DFT results

compound; symmetry; theory; remark; result
La3SbN2; Pmmn, orthorhombic; r²SCAN with spin–orbit coupling; The undoped crystal's own electrons and holes change the coefficient by 10 μV/K or more up to 10¹⁸ per cm³ at 300 K, up to 10¹⁹ at 600 K and up to 10²⁰ at 900 K, and the second set's often at heavier doping and lower temperature too. Those values hang on the gap, and on giving electrons and holes the same relaxation time. r2SCAN usually makes a gap too narrow. HSE06 gives these bands a gap of 0.25 eV; "relaxation-time-normalized electrical conductivity of the undoped crystal parallel to the c axis at 300 K 0.083 ×10¹⁸ per Ω m s; relaxation-time-normalized electrical conductivity of the undoped crystal parallel to the c axis at 600 K 0.89 ×10¹⁸ per Ω m s; relaxation-time-normalized electrical conductivity of the undoped crystal parallel to the c axis at 900 K 2.4 ×10¹⁸ per Ω m s"
Ba3Mg2Sb4; C2/m, monoclinic; HSE06 with spin–orbit coupling; -; "relaxation-time-normalized conductivity at 300 K (undoped, third-highest principal value) 0.39 ×10¹⁸ per Ω m s; relaxation-time-normalized conductivity at 600 K (undoped, third-highest principal value) 0.56 ×10¹⁸ per Ω m s; relaxation-time-normalized conductivity at 900 K (undoped, third-highest principal value) 0.73 ×10¹⁸ per Ω m s"